Formula  Symmetry  Case  Theory  Remark  Result
In in place of Si at the interface of Ti5Si3(0001) on Si(111)  -  1.95×10¹⁴ per cm²  HSE06  another sort of site lies lower; the contact is strongly strained; an idealized interface; the same calculation in r2SCAN failed its lab check  substitutional impurity energy in the bulk of the silicon, referenced to the principal interfacial site 1.77 eV; energy at the substitutional site in the third Si atomic layer relative to the main interface site 1.14 eV; E(Si site, 2nd atomic layer of Si) − E(main interface site) 0.00 eV; site energy when replacing silicon in the interior of Ti5Si3, with the main interface site taken as zero 1.93 eV
Ba2LaTaO6  R-3, no. 148  under biaxial strain of +1.2% in the (10-10) plane  MACE-MPA-0 (machine-learned potential)  -  lowest optical phonon frequency at Γ (imaginary shown as negative) 59.01 cm⁻¹
tetragonal spinel Zn2GeO4  -  600 K  r2SCAN  -  cubic anharmonic force as a percentage of the harmonic force at classical thermal displacements 20; four-phonon percentage of the total scattering rate of heat-carrying phonons 10; Wigner coherence term as a percentage of total κ_L 15
YMg5Ag2  Immm, no. 71  -  r2SCAN  metallic, and in good metals electrons carry most of the heat  bulk/shear modulus ratio 2.16; longitudinal sound velocity 4.57 km/s; transverse wave speed c_T 2.45 km/s; v_m 2.73 km/s; Debye temperature T_D 290 K; κ_ph,min 0.67 W/mK